Simulation summary

Formula & Symmetry & Case & Method & Work function [eV] \\
\hline
YFeC & P42/mmc & (100) surface & r2SCAN & 2.88 \\